DFT results

Ca2PbF6 (P-6) by HSE06 → volume of the unit cell 120.3 Å³, number of atoms in the cell 9
beta-Mg3As2 (P-3m1) by r²SCAN → cell volume (5 atoms) 105.9 Å³
La2Ir2ZnPd (C2/m, #12) by HSE12s → cell volume V (Z = 2) 231.2 Å³, volume per atom 19.27 Å³
ScPd (Pm-3m) by MS2 → volume of the conventional unit cell 35.56 Å³, number of atoms in the cell 2
PdCo2B (Pnma, #62) by PBEsol → conventional cell volume 161.7 Å³, number of formula units Z 4
InSc3N4 (R3m, #160) by SCAN+rVV10 → unit cell volume (hexagonal axes) 352.9 Å³, number of formula units Z 3
CsTe2O6 (R-3m) by PBEsol → unit cell volume (hexagonal axes) 855.9 Å³, number of formula units Z 6, volume per atom 15.85 Å³
SrAcCrO4 (I4mm, #107) by r2SCAN+U → conventional cell volume (Z = 2) 194.0 Å³
Ca2ZrSnO6 (P4/mmm, #123) by MACE-MPA-0 (machine-learned potential) → cell volume 139.4 Å³, number of atoms in the cell 10
Ca5MgFe4(CO2)2(CO3)12 (P-1, #2) by r²SCAN → cell volume 751.4 Å³, number of atoms in the cell 64, volume per atom 11.74 Å³
SnPO3F (P21/c) by HSE06+D3 → volume of the unit cell 355.4 Å³, number of formula units Z 4
Zr19Te20 (R3m, #160) by r²SCAN → cell volume V (hexagonal axes, Z = 3) 2903 Å³, volume per atom 24.81 Å³
Pd5PtSn8 (P2/m, #10) by MACE-MPA-0 (machine-learned potential) → volume of the conventional unit cell 309.2 Å³, number of formula units Z 1
Ti2SiGe (Pmmm, #47) by r²SCAN → unit cell volume 61.14 Å³, number of atoms in the cell 4
Ga3AlSbAs3 (Pm, #6) by PBEsol → unit cell volume 192.7 Å³, number of formula units Z 1
Pt2Ni3Pd3Ge4Si4 (I4mm) by PET-OMat-S (machine-learned potential) → unit cell volume 460.0 Å³, number of formula units Z 2, volume per atom 14.38 Å³
BaSr3Ga4Si4 (P-6m2, #187) by GAM → cell volume V 304.1 Å³, number of formula units Z 1
Pt3Pd2In (Fddd, #70) by PBEsol → unit cell volume 742.0 Å³, number of formula units Z 8
CaBeO2 (P3121, #152) by r²SCAN → unit cell volume 125.8 Å³, number of atoms in the cell 12
HfTiO4 (P-4m2, #115) by PBE → volume of the unit cell 64.43 Å³, number of atoms in the cell 6
HfV2B6 (P6/mmm, #191) by OFR2 → unit-cell volume 76.76 Å³, number of formula units Z 1
TaW2BC (Pmc21) by MACE-MPA-0 (machine-learned potential) → volume of the conventional unit cell (Z = 2) 116.3 Å³
Hf7B10N2 (P-6m2, #187) by r²SCAN → unit-cell volume 195.1 Å³, number of atoms in the cell 19, volume per atom 10.27 Å³
Au4PF (P-43m) by PBE+D3(BJ) → unit cell volume 134.9 Å³, number of formula units Z 1